Computed values

MgAg<sub>2</sub>In (Fm-3m, no. 225) by r2SCAN meta-GGA → ρ(300 K) 6.1 uOhm cm
L12 Fe3Ga (Pm-3m) by DFT (PBEsol) → ρ(300 K) 22.0 uOhm cm
Cu<sub>3</sub>Sn (P6<sub>3</sub>/mmc, no. 194) by r2SCAN meta-GGA → ρ(300 K) 7.1 uOhm cm [lab value: Cu3Sn (phase not stated): resistivity 8.93 μΩ cm (298 K)]
NbTiN (P31m, no. 157) by r2SCAN meta-GGA (remark: doubtful) → ρ(300 K) 66.4 uOhm cm
1T-Ta2CS2 (P-3m1) by PBEsol with spin–orbit coupling → ρ(300 K) 46.0 uOhm cm
Mo5Nb3 (P4/mmm) by r2SCAN meta-GGA → ρ(300 K) 4.4 uOhm cm
InTiZnGa (Pmmm) by r2SCAN meta-GGA → ρ(300 K) 9.6 uOhm cm
ordered Zr<sub>0.5</sub>Hf<sub>0.5</sub>Ru (P4/mmm, no. 123), lattice parameters set to ZrTaRu<sub>2</sub> values by r2SCAN meta-GGA → ρ(300 K) 6.4 uOhm cm
RuPdP (F-43m) by r2SCAN meta-GGA → ρ(300 K) 5.3 uOhm cm
Ba<sub>2</sub>Rh<sub>2</sub>Zn (Immm, no. 71) by r2SCAN meta-GGA → ρ(300 K) 27.8 uOhm cm
Hf<sub>2</sub>RuRh (P4/mmm, no. 123) by r2SCAN meta-GGA → ρ(300 K) 20.4 uOhm cm
C14 Laves phase ScRe<sub>2</sub> by PBEsol with spin–orbit coupling → ρ(300 K) 39.0 uOhm cm